First-principles data

With r²SCAN, we obtain for orthorhombic In2TeS [Pmn21, #31] (remark: doubtful: it relaxed to a cell whose proportions differ from the given one's by over 8%) an energy of formation of -0.52 eV/atom.
Calculations on pyrite-type PtN2 (biaxially strained by +1.6% in the (001) plane) with r²SCAN yield an energy relative to the unstrained cell of 11.76 meV/atom and a mean in-plane stress, positive in tension of 12.07 GPa.
With r²SCAN, we obtain for monoclinic Pt2Pd3Sb2 [C2/m, #12] an energy of formation of -0.34 eV/atom.
With r²SCAN, we obtain for ScZrPd2 [P4/mmm] a bulk modulus of 130 GPa.